First-principles data

1. rhombohedral Ni₂ScSbO₆ in R3: r2SCAN+U rms displacement at 298 K (Ni, c) 0.066 Å, rms displacement at 298 K (Ni, perpendicular to c) 0.063 Å, rms displacement at 298 K (Sc, c) 0.063 Å, rms displacement at 298 K (Sc, perpendicular to c) 0.062 Å, rms displacement at 298 K (Sb, c) 0.052 Å, rms displacement at 298 K (Sb, perpendicular to c) 0.051 Å
2. Ba2ZnSb2 in Ibam: r2SCAN+rVV10 rms displacement at 298 K (Ba, a) 0.116 Å, rms displacement at 298 K (Ba, b) 0.113 Å, rms displacement at 298 K (Ba, c) 0.116 Å, rms displacement at 298 K (Zn, a) 0.115 Å, rms displacement at 298 K (Zn, b) 0.118 Å, rms displacement at 298 K (Zn, c) 0.112 Å
3. monoclinic SrPd(PO₄)₂ in C2/c: r2SCAN meta-GGA rms displacement at 298 K (P, a) 0.077 Å, rms displacement at 298 K (P, b) 0.064 Å, rms displacement at 298 K (P, c) 0.072 Å, rms displacement at 298 K (O, a) 0.091 Å, rms displacement at 298 K (O, b) 0.094 Å, rms displacement at 298 K (O, c) 0.095 Å
4. Mg3CdO4 in Cmmm: r2SCAN meta-GGA rms displacement at 298 K (O, a) 0.071 Å, rms displacement at 298 K (O, b) 0.072 Å, rms displacement at 298 K (O, c) 0.071 Å
5. CoPtO2 in R-3m: r2SCAN+U rms displacement at 298 K (Co, c) 0.045 Å, rms displacement at 298 K (Co, perpendicular to c) 0.047 Å, rms displacement at 298 K (Pt, c) 0.044 Å, rms displacement at 298 K (Pt, perpendicular to c) 0.056 Å, rms displacement at 298 K (O, c) 0.052 Å, rms displacement at 298 K (O, perpendicular to c) 0.059 Å
6. rhombohedral Lu₂(CN₂)₃ (lutetium carbodiimide) in R3̄c: r2SCAN meta-GGA rms displacement at 298 K (Lu, c) 0.072 Å, rms displacement at 298 K (Lu, perpendicular to c) 0.092 Å, rms displacement at 298 K (C, c) 0.080 Å, rms displacement at 298 K (C, perpendicular to c) 0.108 Å, rms displacement at 298 K (N, c) 0.085 Å, rms displacement at 298 K (N, perpendicular to c) 0.127 Å
7. triclinic Gd₂Zn(SO₄)₂(TeO₃)₂ in P1̄: r2SCAN meta-GGA rms displacement at 298 K (Te, a) 0.080 Å, rms displacement at 298 K (Te, b) 0.087 Å, rms displacement at 298 K (Te, c) 0.081 Å, rms displacement at 298 K (S, a) 0.096 Å, rms displacement at 298 K (S, b) 0.081 Å, rms displacement at 298 K (S, c) 0.079 Å
8. Ca(OH)2 in P21/c: r2SCAN meta-GGA rms displacement at 298 K (Ca, a) 0.091 Å, rms displacement at 298 K (Ca, b) 0.086 Å, rms displacement at 298 K (Ca, c) 0.087 Å, rms displacement at 298 K (O, a) 0.102 Å, rms displacement at 298 K (O, b) 0.104 Å, rms displacement at 298 K (O, c) 0.106 Å